Computed values

α-lithium nitride was studied in r2SCAN, where its shear modulus of elasticity equals 36.6 GPa, its Young's modulus E equals 90.2 GPa, its Poisson's ratio (μ) equals 0.23, its density ρ equals 1.33 g cm⁻³, its bulk modulus (K) equals 56.3 GPa and its Ranganathan–Ostoja-Starzewski anisotropy index equals 1.9. Measurements on it find a density of 1.3 g/cm³.
Within r2SCAN, monoclinic Mg2Sr3P4 (C2/m) is found to have a shear modulus of elasticity of 35.6 GPa, a Young's modulus E of 87.3 GPa, a Poisson's ratio (μ) of 0.22, a density ρ of 3.27 g cm⁻³, a bulk modulus (K) of 52.7 GPa and a Ranganathan–Ostoja-Starzewski anisotropy index of 0.26.
trigonal AlNi3O6 (P-3m1) was studied in r2SCAN, where its shear modulus of elasticity equals 57 GPa and its Young's modulus E equals 154 GPa.
monoclinic SnBa2Se2S2 (P21/m) was studied in r²SCAN+rVV10, where its shear modulus of elasticity equals 16.1 GPa, its Young's modulus E equals 41.6 GPa, its Poisson's ratio (μ) equals 0.29, its density ρ equals 4.76 g cm⁻³, its bulk modulus (K) equals 32.5 GPa and its Ranganathan–Ostoja-Starzewski anisotropy index equals 1.3.
Within r2SCAN, tetragonal Au2Ca3 (P4/mbm) is found to have a shear modulus of elasticity of 17.7 GPa, a Young's modulus E of 47.1 GPa, a Poisson's ratio (μ) of 0.33, a density ρ of 6.33 g cm⁻³, a bulk modulus (K) of 45.8 GPa and a Ranganathan–Ostoja-Starzewski anisotropy index of 0.26.
cubic AlVTi2 (Fm-3m) was studied in r2SCAN, where its shear modulus of elasticity equals 62.3 GPa, its Young's modulus E equals 159 GPa, its Poisson's ratio (μ) equals 0.28, its density ρ equals 4.51 g cm⁻³, its bulk modulus (K) equals 120 GPa and its Ranganathan–Ostoja-Starzewski anisotropy index equals 1.1.
rhombohedral GaRhCaBa (R3m) was studied in r²SCAN+rVV10, where its shear modulus of elasticity equals 7.1 GPa, its Young's modulus E equals 19.5 GPa, its Poisson's ratio (μ) equals 0.38, its density ρ equals 4.54 g cm⁻³, its bulk modulus (K) equals 23.8 GPa and its Ranganathan–Ostoja-Starzewski anisotropy index equals 2.7.
Within r²SCAN+rVV10, orthorhombic MoNa3O4F (Pnma) is found to have a shear modulus of elasticity of 24 GPa and a Young's modulus E of 61 GPa.
Within r2SCAN, tetragonal Zn2BaSi2 (I4/mmm) is found to have a shear modulus of elasticity of 50.0 GPa, a Young's modulus E of 120 GPa, a Poisson's ratio (μ) of 0.20, a density ρ of 5.27 g cm⁻³, a bulk modulus (K) of 67.7 GPa and a Ranganathan–Ostoja-Starzewski anisotropy index of 0.20.
Within r²SCAN+rVV10, Sr3LaSe4 (Cmmm) is found to have a shear modulus of elasticity of 33.0 GPa, a Young's modulus E of 82.1 GPa, a Poisson's ratio (μ) of 0.24, a density ρ of 5.04 g cm⁻³, a bulk modulus (K) of 53.4 GPa and a Ranganathan–Ostoja-Starzewski anisotropy index of 1.2.
tetragonal Ga2Ni2Sr (P4/nmm) was studied in r2SCAN, where its shear modulus of elasticity equals 26.8 GPa, its Young's modulus E equals 72.8 GPa, its Poisson's ratio (μ) equals 0.36, its density ρ equals 6.50 g cm⁻³, its bulk modulus (K) equals 85.6 GPa and its Ranganathan–Ostoja-Starzewski anisotropy index equals 1.2.
monoclinic C16H16Cl2O2Sn (Cc) was studied in r²SCAN+rVV10, where its shear modulus of elasticity equals 3.7 GPa, its Young's modulus E equals 10.1 GPa, its Poisson's ratio (μ) equals 0.36, its density ρ equals 1.75 g cm⁻³, its bulk modulus (K) equals 11.7 GPa and its Ranganathan–Ostoja-Starzewski anisotropy index equals 1.1.
rhombohedral Sr4Ba3O7 (R-3m) was studied in r2SCAN, where its shear modulus of elasticity equals 48 GPa and its Young's modulus E equals 121 GPa.
Within r²SCAN+U, orthorhombic U3O8 (triuranium octaoxide) (Cmmm) is found to have a shear modulus of elasticity of 65 GPa and a Young's modulus E of 174 GPa. Experiment gives U3O8 (Amm2) a Young's modulus of 172.2 GPa (293 K).
Within r2SCAN, orthorhombic Ga5RhSc6 (Cmmm) is found to have a shear modulus of elasticity of 38.5 GPa, a Young's modulus E of 101 GPa, a Poisson's ratio (μ) of 0.32, a density ρ of 5.45 g cm⁻³, a bulk modulus (K) of 92.1 GPa and a Ranganathan–Ostoja-Starzewski anisotropy index of 2.5.
Within PBEsol, Ga2Al3O8 (C2/m) is found to have a shear modulus of elasticity of 79 GPa and a Young's modulus E of 207 GPa.